Computed values

wurtz-stannite CdLi$_2$S$_4$Si by r2SCAN -> bulk modulus 44 GPa
NOZr$_3$ in R$\bar{3}$ by r2SCAN -> bulk modulus 194 GPa
O$_{12}$Ti$_3$W$_2$ in Pbcn by r2SCAN -> bulk modulus 62 GPa
Ga$_5$Mg$_4$ in C2/m by r2SCAN -> bulk modulus 54 GPa
Lu$_7$MnO$_{32}$Y$_8$ in P1 by r2SCAN -> bulk modulus 146 GPa
ErNi4As2 in #136 by r2SCAN -> bulk modulus 165 GPa
Cs$_2$S$_3$SeSn$_2$Sr in Cm by PBEsol -> bulk modulus 23 GPa
YSc2Ag3 in P4/mmm by r2SCAN -> bulk modulus 83 GPa